Simulation summary

* Rh2Pt3 (I4/mmm): r2SCAN conventional cell volume 146.6 Å³, number of formula units Z 2
* Co6AlAgCu6 (Pm): EAM (force field) cell volume (14 atoms) 173.1 Å³
* CsN3 (R-3m): WC unit cell volume (hexagonal axes, 12 atoms) 326.2 Å³
* KBaAs (F-43m): CAM-B3LYP unit cell volume 480.9 Å³, number of formula units Z 4, volume per atom 40.08 Å³
* Ca2PbO4 (Pbam): r2SCAN+rVV10 unit cell volume (14 atoms) 191.1 Å³, volume per atom 13.65 Å³
* CaMgGe (F-43m): r2SCAN volume of the unit cell (12 atoms) 310.1 Å³
* CrAsS (P2_13): r2SCAN volume of the conventional unit cell (12 atoms) 210.8 Å³
* Zn2Si (Fm-3m): r2SCAN cell volume V (Z = 4) 199.1 Å³
* Na5AgO4 (C2/m): r2SCAN conventional cell volume (Z = 2) 292.0 Å³
* Rb2SrSnTe4 (I-42m): HSE06 volume of the unit cell (16 atoms) 643.0 Å³
* Cd2Hg2ZnSe5 (Cm): r2SCAN cell volume V 555.1 Å³, number of formula units Z 2, volume per atom 27.76 Å³
* Cs2Cd2PSb (P4mm): r2SCAN cell volume V 200.6 Å³, number of atoms in the cell 6
* HfZr2N2 (Immm): r2SCAN unit cell volume 144.1 Å³, number of formula units Z 2
* MgV2O6 (C2): r2SCAN unit cell volume 306.2 Å³, number of formula units Z 2
* Sn7SiO4 (C2): r2SCAN unit cell volume 604.8 Å³, number of formula units Z 2, volume per atom 25.20 Å³
* Hf2CN (P4/mmm): LDA conventional cell volume (4 atoms) 46.23 Å³, volume per atom 11.56 Å³
* CaAs2P (C2/m): r2SCAN+rVV10 cell volume (Z = 4) 352.0 Å³, volume per atom 22.00 Å³
* CaAl2SiSn (P3m1): LDA cell volume V (Z = 1) 111.9 Å³
* Ru2SeS3 (P2_1): r2SCAN+rVV10 cell volume V 185.8 Å³, number of formula units Z 2
* Ta2GaC (R-3m): r2SCAN unit-cell volume (hexagonal axes) 172.4 Å³, number of formula units Z 3
* ZnHf4Se8 (F-43m): r2SCAN+rVV10 unit cell volume (52 atoms) 1242 Å³
* SrTiF6 (R-3m): r2SCAN+rVV10 cell volume (hexagonal axes, 24 atoms) 304.3 Å³, volume per atom 12.68 Å³
* InGa4N4Sb (Cm): PET-OMat-S (machine-learned potential) unit-cell volume (Z = 2) 304.0 Å³
* Pt2Ag3 (I4/mmm): LDA cell volume (10 atoms) 154.6 Å³, volume per atom 15.46 Å³